Simulation summary

Compound & Theory & Theoretical band gap [eV] \\
\hline
palmierite-type K2Sr(SO4)2 & HSE06 & 7.92 \\